DFT results

BRe3Si2Ti3 (P3, No. 143) | r2SCAN | calculated density 10.50 g/cm³ | ΔE vs. competing phases 76 meV per atom | crystal binding energy relative to isolated atoms 6.51 eV/atom | electronic DOS g(EF) 0.50 per eV per atom
HfIr3 (Pm-3m) | revPBE | calculated bandgap 0.00 eV
GeAs2Te2 (P21/m) | r2SCAN | formation energy from the elements 0.03 eV/atom
rock-salt strontia (Fm-3m, No. 225), +1.5% biaxial strain in the (001) plane | GLLB-SC (remark: doubtful) | hole effective mass (harmonic mean over directions) 1.083 m₀
ordered chalcopyrite zinc tin phosphide | r2SCAN+rVV10 | larger of the average electron and hole effective masses 0.40 m₀
LuSnZn (F-43m, No. 216), on the lattice of LuAuSn | LDA | lowest zone-center optical phonon frequency (negative if imaginary) 118.4 cm-1
Cs2F6InSc (Fm-3m, No. 225) | r2SCAN | calculated lowest direct bandgap 4.55 eV
CuK5Se3 (P-62m, No. 189) | MS2 (remark: doubtful) | hole effective mass (harmonic mean over directions) 3.426 m₀
GaHSnSr (P3m1, No. 156), -0.8% biaxial strain in the (0001) plane | PBEsol | lowest zone-center optical phonon frequency (negative if imaginary) 108.7 cm-1
B20 rhenium monosilicide | r2SCAN, from the optical spectrum | plasma frequency ωp of the free electrons 3.65 eV
CHfNTi (P3m1, No. 156) | PBEsol (remark: without LO-TO splitting) | top zone-centre optical mode 721 cm-1
KHg4In6 (P4/mmm) | PBE | calculated density 7.63 g/cm³ | ΔE vs. competing phases 52 meV per atom | crystal binding energy relative to isolated atoms 1.45 eV/atom | electronic DOS g(EF) 0.36 per eV per atom
BaBiAuO2 (Cmcm) | HSE06 | calculated lowest direct bandgap 2.33 eV
B2 AlSc | PBEsol | a-axis length 3.346 Å [experiment: a = 3.45 Å (CsCl type, 298 K)]
C5Cl5 (Cm, No. 8) | r2SCAN+rVV10 | calculated density 2.03 g/cm³ | ΔE vs. competing phases 233 meV per atom | crystal binding energy relative to isolated atoms 4.48 eV/atom
Ga3Sc2Y3 (P63/mcm, No. 193) | PBE | formation energy from the elements -0.53 eV/atom
Ca4Fe2O7 (C2/m) | r2SCAN+U | highest magnetic moment on any atom 3.67 Bohr magnetons | μ_0M_s 0.00 T | E(lowest non-FM order) − E(FM) -276.7 meV per magnetic atom
FO7V4 (Cm, No. 8) | r2SCAN+U | formation energy from the elements -2.56 eV/atom
PdSSe (Pca21, No. 29) | r2SCAN+rVV10 | calculated density 5.87 g/cm³ | ΔE vs. competing phases 16 meV per atom | crystal binding energy relative to isolated atoms 3.72 eV/atom
Ni8Sn (I4/mmm, No. 139) | r2SCAN | highest magnetic moment on any atom 0.66 Bohr magnetons | μ_0M_s 0.47 T | magnitude of the spin polarization at the Fermi level 60 % | E(lowest non-FM order) − E(FM) 26 meV per magnetic atom
ScAl3 (Pm-3m), on the lattice of ScPt3 | r2SCAN | room-temperature resistivity 4.7 uOhm cm
B2MnTa2 (P4/mbm, No. 127) | PBE | calculated density 12.93 g/cm³ | ΔE vs. competing phases 14 meV per atom | crystal binding energy relative to isolated atoms 7.23 eV/atom | electronic DOS g(EF) 0.53 per eV per atom
LuWN3 (Pna21) | r2SCAN+rVV10 | net magnetization 0.00 μB/atom
CaCo2Si2 (I4/mmm) | r2SCAN | phonon-limited resistivity at 300 K along the most conductive direction (r2SCAN) 8.44 uOhm cm | r2SCAN electrical resistivity anisotropy ratio (max/min) 1.68 | Ziman resistivity ρe-ph at T = 77 K (r²SCAN) 1.06 uOhm cm | r2SCAN phonon-limited TCR at 300 K 0.41 % per K | Drude scattering time τ at 300 K 24.9 fs | intraband plasma energy at the r2SCAN level 4.12 eV